Calculated properties

1. AlAg2CaS4 (I-42m, no. 121): r2SCAN meta-GGA average Bader volume per Ag atom 19.9 Å³, average Bader volume per Ca atom 14.2 Å³, average Bader volume per Al atom 5.1 Å³, average Bader volume per S atom 26.9 Å³
2. AlY2CaN (P4/mmm, no. 123): r2SCAN meta-GGA Ca-site V_zz -6.21 ×10²¹ V/m², asymmetry parameter η of the Ca EFG tensor 0.00, magnitude of the Ca quadrupole coupling constant 6.12 MHz, max. NQR freq. (Ca) 1.31 MHz, Y-site V_zz -16.3 ×10²¹ V/m², asymmetry parameter η of the Y EFG tensor 0.10
3. C14H6Mn2O6 (P-1, no. 2): LDA+U (remark: doubtful) effective mass of electrons 5.92 mₑ
4. IrAl3 (P63/mmc), (0001) surface, 3.9 Å film: DFT-LDA surface energy per unit area 1.84 J m⁻²
5. AuLiS (Cmcm, no. 63): DFT-LDA lowest zone-centre optic mode frequency (negative when imaginary) 41.57 cm⁻¹, mean high-frequency relative permittivity 7.448, mean long-wavelength refractive index 2.729
6. La2Pd5Zn12 (R-3m): r2SCAN meta-GGA ΔH_f -0.47 eV atom⁻¹
7. Sn2Au (I4/mcm, no. 140): r2SCAN meta-GGA DOS at the Fermi level 0.35 per eV per atom
8. ZnPrSbO (P4/nmm, no. 129): r2SCAN meta-GGA average Bader volume per Pr atom 19.4 Å³, average Bader volume per Zn atom 15.8 Å³, average Bader volume per Sb atom 35.4 Å³, average Bader volume per O atom 14.0 Å³
9. Au4RbFrP2 (I-4m2, no. 119): r2SCAN+rVV10 energy above the convex hull 16 meV/atom, volumetric mass density 7.45 g/cc, formation energy with SOC -0.392 eV atom⁻¹
10. Na3Mn2BiO6 (C2), +2.25% biaxial strain in the (001) plane, other dimensions held: r2SCAN meta-GGA average nearest-neighbor distance 2.083 angstrom, minimum distance from O to its nearest neighbors 1.936 angstrom, longest O–X distance (X = first-shell neighbor) 2.022 angstrom
11. Cu2Ba3Cs2Sb2S10 (C2/m, no. 12), P_S, 8j, frac. coords. 0.06 0.14 0.74: r2SCAN+rVV10 with HSE06 band edges ZPL energy for hole capture by the -1 charge state 1.40 eV, reorganization energy for hole capture by the q = -1 defect 0.40 eV, mean phonon energy of the q → q + 1 hole-capture transition with q = -1 26 meV, lower limit on the Huang–Rhys factor for hole capture by a center of charge -1 15.6, classical NMP hole-capture barrier (initial charge state -1) 0.63 eV, free-to-bound emission peak (radiative hole capture, initial q = -1) 1.00 eV
12. AuRh2Mg8 (C2/m, no. 12), (001) surface plane, film 6.2 angstroms in thickness: r2SCAN meta-GGA average nearest-neighbor distance 2.650 angstrom, vertical distance between the film's topmost and bottommost nuclei 5.082 angstrom, minimum interatomic distance 2.548 angstrom
13. niobium, film with its surfaces parallel to the (001) planes, thickness ≈ 14 Å, Ta substituted for the outermost Nb: DFT (PBEsol) E_vac − E_F 4.87 eV
14. Sn2Ge5Si (Pm, no. 6), neutral Va_Ge (site 5 of 5), 32-atom host supercell: HISS electronic density of states near the Fermi level (within about 0.4 eV) 0.143 states/eV per atom
15. Nb2LiNaS4 (P-3m1, no. 164): DFT (PBEsol) ΔH_f -1.38 eV atom⁻¹
16. KTl2WCl8 (P2/m): r2SCAN+U+rVV10 K-site V_zz -1.57 ×10²¹ V/m², asymmetry parameter η of the K EFG tensor 0.86, magnitude of the K quadrupole coupling constant 2.29 MHz, max. NQR freq. (K) 1.28 MHz, Tl-site V_zz 18.1 ×10²¹ V/m², asymmetry parameter η of the Tl EFG tensor 0.64
17. InSc2Zr (P4/mmm): DFT (PBEsol) atomic volume 22.3 Å^3/atom
18. Au2RhCa6 (P-62m, no. 189): r2SCAN meta-GGA ρλ along the worst axis 41.7 ×10⁻¹⁶ Ω m²
19. C22H28Cd3N2O14P2 (P-1, no. 2): r2SCAN+rVV10 stiffness coefficient c45 3.5 GPa, stiffness coefficient c46 -5.9 GPa, stiffness coefficient c56 -9.4 GPa
20. V3GeC (Cmcm, no. 63): r2SCAN meta-GGA ω_p 3.1 eV, r.m.s. band velocity at the Fermi level 0.28 ×10⁶ m/s, total density of states at E_F (spin up + spin down) 0.54 per eV per atom, dimensionless electron–phonon coupling (EPC) strength λ 0.46, λ_tr 0.47, phonon energy at 50% of the integrated transport EPC strength λ_tr 27 meV
21. UMnMgO6 (P4_2nm, no. 102): r2SCAN+U m_e* (DOS) 4.9 mₑ, effective conduction band density of states (300 K) 2.7e+20 cm⁻³, energy of the next same-spin conduction band above the lowest conduction band 0.00 eV, energy offset to the CBM of the other spin channel 0.55 eV, effective mass of holes 2.4 mₑ, valence-band density-of-states effective mass 2.8 mₑ
22. ZnMg3Ge4O12 (C2, no. 5): r2SCAN meta-GGA mean high-frequency relative permittivity 3.316, mean long-wavelength refractive index 1.821
23. MnAsSe4 (C2/m), at 300 K: r2SCAN+rVV10 3rd-order/2nd-order force ratio in percent for thermal displacements with classical statistics 19, percent of heat-carrying phonon scattering due to four-phonon processes 6, coherences' conductivity κ_C as a percentage of total lattice thermal conductivity 1
24. Al3F11 (C2/m, no. 12): r2SCAN meta-GGA ΔH_f -3.33 eV atom⁻¹